First-principles data

Q: What does hybrid DFT (HSE06) give for In2GaAlP3Sb in Cm (+2% biaxial strain in the (001) plane, other dimensions held) (remark: without LO-TO splitting)?
A: The highest Γ-point phonon frequency is 364 cm⁻¹.

Q: What does DFT (PBEsol) give for Co2PtFe3 in No. 65 (remark: without LO-TO splitting)?
A: The highest Γ-point phonon frequency is 284 cm⁻¹.

Q: What does r²SCAN+rVV10 give for ordered Cd0.2Zn0.8Te0.8S0.2 in No. 44 (remark: without LO-TO splitting)?
A: The highest Γ-point phonon frequency is 306 cm⁻¹.

Q: What does DFT (r2SCAN) give for lanthanum gallium garnet (La3Ga5O12) in No. 230 (remark: without LO-TO splitting)?
A: The highest Γ-point phonon frequency is 698 cm⁻¹.

Task: estimate the SevenNet-0+D3(BJ) (machine-learned potential) result for LaBiSc2O6 in Imm2 (remark: without LO-TO splitting).
Answer: highest Γ-point phonon frequency 656 cm⁻¹

Q: What does DFT (PBEsol) give for InB3N4 in No. 8 (remark: without LO-TO splitting)?
A: The highest Γ-point phonon frequency is 1215 cm⁻¹.

Task: estimate the PET-MAD-S 1.6 (machine-learned potential) result for Ta5ZrC6 in No. 65 (remark: without LO-TO splitting).
Answer: highest Γ-point phonon frequency 635 cm⁻¹

Task: estimate the r²SCAN+U result for VTi2Ba3O9 in No. 12 (remark: has imaginary modes; without LO-TO splitting).
Answer: highest Γ-point phonon frequency 742 cm⁻¹

Task: estimate the DFT (r2SCAN) result for Zr2CaF10 in No. 15 (remark: has imaginary modes; without LO-TO splitting).
Answer: highest Γ-point phonon frequency 628 cm⁻¹

Q: What does DFT (PBEsol) give for KNaPdS2 in Cmc21 (remark: without LO-TO splitting)?
A: The highest Γ-point phonon frequency is 333 cm⁻¹.

Q: What does MACE-MPA-0 (machine-learned potential) give for AgCoBa2C in No. 123 (at 3 GPa) (remark: without LO-TO splitting)?
A: The highest Γ-point phonon frequency is 688 cm⁻¹.

Task: estimate the DFT (PBEsol) result for KNa2CdH5 in Immm (remark: without LO-TO splitting).
Answer: highest Γ-point phonon frequency 1393 cm⁻¹

Q: What does DFT (r2SCAN) give for γ-CsPbI3 in Pnma (-2.4% uniaxial strain along [100]) (remark: without LO-TO splitting)?
A: The highest Γ-point phonon frequency is 116 cm⁻¹.

Q: What does PET-MAD-S 1.6 (machine-learned potential) give for AlGa2AsN2 in No. 156 (remark: without LO-TO splitting)?
A: The highest Γ-point phonon frequency is 655 cm⁻¹.

Task: estimate the DFT (PBEsol) result for Pb3CdS2Se2 in R-3m (remark: without LO-TO splitting).
Answer: highest Γ-point phonon frequency 231 cm⁻¹

Task: estimate the r²SCAN+rVV10 result for SiSeS in Ima2 (remark: without LO-TO splitting).
Answer: highest Γ-point phonon frequency 586 cm⁻¹

Q: What does SevenNet-0 (machine-learned potential) give for hexagonal triuranium octaoxide (remark: without LO-TO splitting)?
A: The highest Γ-point phonon frequency is 525 cm⁻¹.

Task: estimate the hybrid DFT (HSE06) result for PbCuHf in No. 194 (remark: without LO-TO splitting).
Answer: highest Γ-point phonon frequency 182 cm⁻¹

Q: What does rVV10 give for Sr2CdO2I2 in C2/m (remark: without LO-TO splitting)?
A: The highest Γ-point phonon frequency is 504 cm⁻¹.

Task: estimate the DFT (PBEsol) result for SnSr2 in No. 225 (remark: without LO-TO splitting).
Answer: highest Γ-point phonon frequency 112 cm⁻¹

Task: estimate the PET-OMat-S (machine-learned potential) result for Mo3HfN4 in No. 221 (remark: without LO-TO splitting).
Answer: highest Γ-point phonon frequency 507 cm⁻¹

Q: What does hybrid DFT (HSE06) give for Al5Cu in No. 12 (remark: without LO-TO splitting)?
A: The highest Γ-point phonon frequency is 349 cm⁻¹.

Q: What does CHGNet 0.3.0 (machine-learned potential) give for NiLa2P2 in No. 139 (-1.5% biaxial strain in the (100) plane) (remark: without LO-TO splitting)?
A: The highest Γ-point phonon frequency is 360 cm⁻¹.

Q: What does DFT (r2SCAN) give for Bi3Mg2Sb3O14 in R-3m (remark: has imaginary modes; without LO-TO splitting)?
A: The highest Γ-point phonon frequency is 788 cm⁻¹.